Simulation summary

Tl2Np2ZrSe6 in C2/m | r2SCAN+rVV10 | shortest Zr–Se distance 2.72 Å | shortest Np–Se distance 2.91 Å | shortest Tl–Se distance 3.23 Å
CaLaCuIn in F-43m | DFT (r2SCAN) | shortest Ca–In distance 3.27 Å | shortest La–Cu distance 3.27 Å
RbV2Br6 in C2/m | r2SCAN+U+rVV10 | shortest V–Br distance 2.58 Å | shortest Rb–Br distance 3.37 Å
ZrPd9Sn2 in P4/mmm | DFT (r2SCAN) | nearest-neighbour spacing d(Pd–Pd) 2.81 Å | shortest Zr–Pd distance 2.81 Å | shortest Pd–Sn distance 2.82 Å
Rb4Cu3HgF12 in Im-3m | DFT (r2SCAN) | shortest Cu–F distance 1.92 Å | shortest Hg–F distance 2.27 Å | shortest Rb–F distance 2.96 Å
C4H6ClN3O4 in P21/c | r2SCAN+rVV10 | shortest H–N distance 1.02 Å | shortest C–H distance 1.08 Å | shortest C–N distance 1.32 Å | shortest O–Cl distance 1.44 Å
TaRu3 in Pnma | DFT (r2SCAN) | nearest-neighbour spacing d(Ru–Ru) 2.65 Å | shortest Ta–Ru distance 2.67 Å